First-principles data

1. film of Bi4Se3(0001) on ferroelectric orthorhombic HfO2(100): r2SCAN+rVV10 shortest distance across 3.09 Å, interface dipole -0.57 eV
2. film of Mo3Si(100) on Bi4Ge3O12(100): r2SCAN+rVV10 shortest distance across 1.99 Å, interface dipole -0.61 eV
3. film of Fe3Si(111) on La2O2S(0001): r2SCAN+rVV10 shortest distance across 1.88 Å, interface dipole 0.985 eV
4. film of CdAs2O6(10-12) on SiO2(001) (I-42d): r2SCAN+rVV10 shortest distance across 1.59 Å
5. Fm-3m Ag(110) on Pnma YScO3(001): r2SCAN+rVV10 shortest distance across 2.22 Å, interface dipole 0.0754 eV
6. Pm-3n Mo3Ga(100) on P63mc AlN(10-10): r2SCAN+rVV10 shortest distance across 2.12 Å, interface dipole 0.85 eV
7. film of δ-NbN(100) on InGaP2(112) [zincblende (110)]: r2SCAN+rVV10 shortest distance across 2.57 Å, interface dipole -1.85 eV